DFT results

According to GAM, MgZnGa in F-43m has a conventional cell volume of 251.6 Å³, a number of formula units Z of 4 and a volume per atom of 20.97 Å³.
According to optB88-vdW, Ru2PtNi in P2/m has a cell volume of 54.69 Å³ and a number of formula units Z of 1.
At the DFT-PBEsol level, TaIrCu4 in F-43m shows a cell volume V of 298.0 Å³ and a number of atoms in the cell of 24.
According to DFT-PBEsol, MgSiBi2 in P3m1 has a unit-cell volume of 132.8 Å³ and a number of formula units Z of 1.
At the DFT-r2SCAN level, RhCu2Zn5 in I4/mmm shows a cell volume of 207.0 Å³ and a number of formula units Z of 2.
At the DFT-PBEsol level, AlB3SbAs3 in Cm shows a unit cell volume of 270.7 Å³ and a number of formula units Z of 2.
According to PBE+D3(BJ), TaW2MoSe8 in Pmm2 has a cell volume (Z = 1) of 241.5 Å³.
According to PET-OMat-S (machine-learned potential), Ta2Nb in P4/nmm has a cell volume (6 atoms) of 109.6 Å³ and a volume per atom of 18.27 Å³.
According to PET-OMAD-S (machine-learned potential), YTaO4 in P-4m2 has a cell volume of 67.11 Å³ and a number of atoms in the cell of 6.
At the MACE-MPA-0 (machine-learned potential) level, CaPdCoAs2 in I-4m2 shows a conventional cell volume (Z = 2) of 179.7 Å³.
At the HISS level, ScIn2S4 in Imma shows a cell volume of 641.5 Å³ and a number of atoms in the cell of 28.
At the MACE-MPA-0 (machine-learned potential) level, SrCu2Sb2 in P-4m2 shows a volume of the unit cell (5 atoms) of 126.6 Å³ and a volume per atom of 25.32 Å³.
At the DFT-r2SCAN level, Ca2Au2CoNiP4 in C222 shows a cell volume V of 330.0 Å³ and a number of atoms in the cell of 20.
According to DFT-r2SCAN, Rh7Ir5 in Cmmm has a unit cell volume (Z = 2) of 333.8 Å³.
At the MS2 level, GaAlN2 in R3m shows a volume of the unit cell (hexagonal axes) of 129.5 Å³ and a number of formula units Z of 3.
At the BLYP level, Y4ZnSi3 in P4/mmm shows a conventional cell volume of 184.4 Å³ and a number of atoms in the cell of 8.